Al3RhRu2 (space group P4/mmm) was studied in vdW-DF-C09, where its heat of formation equals -0.77 eV per atom.

Within DFT-r2SCAN, CuGaHf4 (space group P4/mcc) is found to have a heat of formation of -0.26 eV per atom.

Within r²SCAN+U, NaV4O9 (space group Pc) is found to have a heat of formation of -2.40 eV per atom.

Within DFT-r2SCAN, LaPPt (space group P-6m2) is found to have a heat of formation of -1.55 eV per atom.

CMoZr (space group P31m) was studied in DFT-HSE06 (remark: doubtful: it includes the strain energy of another functional's geometry), where its heat of formation equals -0.46 eV per atom.

Within DFT-r2SCAN, CoFeLa6Mg2 (space group R3m) is found to have a heat of formation of 0.03 eV per atom.

Within DFT (LDA), BaRuSb (space group P4/nmm) (remark: doubtful: it includes the strain energy of another functional's geometry) is found to have a heat of formation of -0.45 eV per atom.

Within r²SCAN+rVV10, AcCsS3Sn (space group P2_1/m) is found to have a heat of formation of -1.59 eV per atom.